First-principles data

AuAgSi4P4 in P2/c, No. 13
functional: PET-OMat-S (machine-learned potential)
unit-cell volume (Z = 2): 424.4 Å³
volume per atom: 21.22 Å³

cobalt trifluoride in C2/c, No. 15
functional: hybrid DFT (HSE06)
unit-cell volume: 207.5 Å³
number of formula units Z: 4
volume per atom: 12.97 Å³

CdGa4Sb4Se in R3m, No. 160
functional: hybrid DFT (HSE06)
unit-cell volume (hexagonal axes, Z = 3): 869.7 Å³

Ti2P4S in P-6m2, No. 187
functional: DFT (LDA)
unit-cell volume (7 atoms): 144.2 Å³

intermetallic MgCu4Sn in F-43m, No. 216
functional: DFT (r2SCAN)
unit-cell volume (24 atoms): 341.5 Å³

La2Sn5 in Cmmm
functional: r2SCAN+rVV10
unit-cell volume: 784.3 Å³
number of formula units Z: 4

LaPd2O4 in I41/a
functional: DFT-PBE
unit-cell volume: 371.6 Å³
number of atoms in the cell: 28
volume per atom: 13.27 Å³

lithium calcium silicate in I-42m, No. 121
functional: MACE-MPA-0 (machine-learned potential)
unit-cell volume: 171.6 Å³
number of formula units Z: 2

Pd8SbP2 in C2/m, No. 12
functional: hybrid DFT (HSE06)
unit-cell volume (Z = 2): 334.8 Å³
volume per atom: 15.22 Å³

In3As2S in P-3m1, No. 164
functional: SevenNet-l3i5 (machine-learned potential)
unit-cell volume (6 atoms): 138.8 Å³

intermetallic Ta3Ti3In2 in I4mm, No. 107
functional: HISS
unit-cell volume (16 atoms): 291.8 Å³

Hg2SeTe in R3m
functional: MACE-MPA-0 (machine-learned potential)
unit-cell volume (hexagonal axes, 12 atoms): 409.3 Å³